Simulation summary

Compound  Space group  System  Method  Remark  Distance from chlorine to the furthest atom in its first coordination sphere [Å]
triclinic InNa3I2Cl4  P-1, triclinic  +2% biaxial strain in the (001) plane  HSE06  doubtful: two programs disagree under PBEsol  3.123